DFT results

crystal & symmetry & case & method & result & measured \\
\hline
In$_5$Ga$_2$AsSb$_6$ & R3m & - & DFT-r2SCAN & cell length a 4.509 Å; c-axis length 77.39 Å; density 5.554 g/cc; average nearest-neighbor distance 2.720 Å & - \\
La$_3$Zn$_8$In$_3$ & C2/m & - & DFT-r2SCAN & cell length a 14.31 Å; b-axis length 9.768 Å; c-axis length 4.491 Å & - \\
CaZn$_2$P$_2$ & P$\bar{3}$m1 & - & optB86b-vdW & cell length a 4.015 Å; c-axis length 6.764 Å & a = 4.038, c = 6.836 Å (CaAl2Si2 type, X-ray diffraction) \\
chalcopyrite CdSnP$_2$ & I$\bar{4}$2d & magnesium substituting for cadmium (MgCd), 1 in 8 & DFT-HSE06 & cell length a 5.932 Å; c-axis length 11.56 Å; average bond length at the dopant site (4 nearest neighbors) 2.549 Å; volumetric strain based on volume per atom -0.289 % & - \\